Computed values

| compound | symmetry | functional | remark | refractive index | optical birefringence | experiment |
|---|---|---|---|---|---|---|
| 8H hexagonal perovskite Ta3Ba4LiO12 | - | RPBE | of the electrons alone, at long wavelengths | 2.13 | 0.0771 | - |
| CdGaSbS | Pca21 | r2SCANh, of the electrons alone, at long wavelengths | - | 2.896 | 0.258 | - |
| ZnHo2BaO5 | Pnma | HSEsol | of the electrons alone, at long wavelengths | 2.00 | 0.0148 | - |
| Cu2CdGeSe2S2 | C2 | r2SCAN, of the electrons alone, at long wavelengths | - | 3.101 | 0.173 | - |
| B1 silver chloride | - | revPBE+D3 | of the electrons alone, at long wavelengths | 2.24 | 0.000 | refractive index 1.98 (face centered cubic, at 10000 nm) |
| NaCl-type lithium iodide | - | revPBE | of the electrons alone, at long wavelengths | 1.98 | 0.000 | refractive index 1.955 (at 589 nm, 298 K) |
| monoclinic gallium telluride | C2/m | PBEsol | of the electrons alone, at long wavelengths | 3.26 | 0.270 | - |